* amorphous Si₀.₈₁Y₀.₁₄Al₀.₀₅OxNy (N/(N+O) = 0.19): r2SCAN+rVV10 (remark: a learned potential made the glass; this method failed its lab check; its conductivities tend to be low) Allen-Feldman thermal conductivity at 600 K 1.07 W/mK
* Sr3Al2P4 (C2/c), Si on Al's site: r2SCAN with HSE06 band edges (remark: further charges may be stable) no. of unpaired e⁻ (charge +1) 0.00, no. of unpaired e⁻ (charge 0) 1
* CuF3 (C2/m), +3% [010]/[001] shear strain: rev-vdW-DF2 largest local magnetic moment (spin contribution) 1.029 Bohr magnetons, median optical excitation energy 2.710 eV, strain energy 0.328 meV/atom, stress in shear 0.271 GPa
* RuV2N (P63/mmc): r2SCAN meta-GGA 11 component of the elastic stiffness tensor in Voigt notation 516 GPa, 12 component of the elastic stiffness tensor in Voigt notation 159 GPa, 13 component of the elastic stiffness tensor in Voigt notation 177 GPa, 33 component of the elastic stiffness tensor in Voigt notation 547 GPa, 44 component of the elastic stiffness tensor in Voigt notation 103 GPa
* zircon-type CrEuO4: r2SCAN meta-GGA square root of the c-axis mean-square displacement (MSD) of Eu at 298 K 0.074 Å, u_rms,⊥c(Eu, 298 K) 0.087 Å, square root of the c-axis mean-square displacement (MSD) of Cr at 298 K 0.065 Å, u_rms,⊥c(Cr, 298 K) 0.083 Å, square root of the c-axis mean-square displacement (MSD) of O at 298 K 0.095 Å, u_rms,⊥c(O, 298 K) 0.115 Å
* Pd14Te (P-1): r2SCAN meta-GGA magnetization M 0.22 μB per atom
* Ge2V2O7 (C2/c): r2SCAN+U modulus of rigidity 44 GPa, Young's modulus (Y) 116 GPa
* SnCdK2 (Cmcm), at T = 300 K: r2SCAN meta-GGA cutoff frequency for 50% of the phonon heat transport 27 cm-1, cutoff frequency for 90% of the phonon heat transport 86 cm-1